* CaCoAuSi2 [I-4m2]: N12 near-Fermi-level density of states (DOS, window half-width ≈ 0.4 eV) 0.599 states/eV per atom, electron spin polarization in an energy window around EF -13.55 %, maximum spin magnetic moment on a single atom 0.820 Bohr magnetons
* Sr2AuZn4Sn3 [C222], Co substituting for Zn (site 2 of 3), 1 in 12: HISS near-Fermi-level density of states (DOS, window half-width ≈ 0.4 eV) 0.266 states/eV per atom, electron spin polarization in an energy window around EF -0.45 %, net spin magnetization integrated over the cell 1.971 Bohr magnetons, maximum spin magnetic moment on a single atom 1.982 Bohr magnetons